Compound & Symmetry & System & Theory & Remark & Result \\
\hline
YNb$_{2}$O$_{6}$ & C2/m & - & r2SCAN+rVV10 & - & mean atomic volume 13.5 A^3/atom \\
Dy$_{2}$B$_{4}$C & Immm & - & r2SCAN + spin-orbit coupling & The undoped crystal's own electrons and holes change the coefficient by 10 μV/K or more up to 10²¹ per cm³ at 300 K, up to 10²¹ at 600 K and up to 10²¹ at 900 K, and the second set's often at heavier doping and lower temperature too. Those values, of which some even have their sign reversed, hang on the overlap, and on giving electrons and holes the same relaxation time. r2SCAN can close a real gap & σ$_{aa}$/τ at zero doping and T = 300 K 490 ×10¹⁸ per Ω m s; σ$_{aa}$/τ at zero doping and T = 600 K 490 ×10¹⁸ per Ω m s; σ$_{aa}$/τ at zero doping and T = 900 K 490 ×10¹⁸ per Ω m s; undoped conductivity σ along lattice vector b divided by scattering time τ at room temperature 290 ×10¹⁸ per Ω m s; undoped conductivity σ along lattice vector b divided by scattering time τ at 600 K 290 ×10¹⁸ per Ω m s; undoped conductivity σ along lattice vector b divided by scattering time τ at 900 K 280 ×10¹⁸ per Ω m s \\
Mg$_{3}$NF$_{3}$ & Pm$\bar{3}$m & - & r2SCAN & - & closest Mg–F contact distance 2.10 Å; closest Mg–N contact distance 2.10 Å \\
YCoGa5 & P4/mmm & - & r2SCAN & - & plasma frequency ω$_{p}$ 4.79 eV; RMS Fermi velocity 7.57 ×10⁵ m/s; interconnect figure of merit ρλ 16.7 ×10⁻¹⁶ Ω m²; smallest principal plasma frequency 3.65 eV; max. plasma freq. 5.27 eV; ρλ product along the best axis 14.0 ×10⁻¹⁶ Ω m² \\
VW$_{2}$ & I4/mmm & - & BEEF-vdW & - & lowest q = 0 optical phonon frequency ν$_{opt}$ (minus sign if imaginary) 161.0 cm^-1 \\
NaTaO3/KTaO3 on SrTiO3(001) & - & - & a dielectric-dependent hybrid + spin-orbit coupling & - & barrier height for holes going from NaTaO$_{3}$ to KTaO$_{3}$ -0.120 eV; calculated band gap E$_{g}$ of NaTaO$_{3}$ 4.452 eV; calculated band gap E$_{g}$ of KTaO$_{3}$ 3.854 eV \\
tetragonal zirconia & - & aluminum hopping between interstitial positions, q = +3 & r2SCAN & 1 of the search's elastic bands or relaxations gave no result, which could hide a lower path; The r2SCAN search in 96 sites also met a path whose top is at only about 2.1 eV & migration energy for two-dimensional diffusion in the (0 0 1) plane 3.15 eV; E$_{m}$ (3D, upper bound) 3.33 eV \\
amorphous Al51La37Ba12 oxynitride with 32% N & - & - & r2SCAN & a learned potential made the glass & static relative permittivity ε$_{r}$ 17.3 \\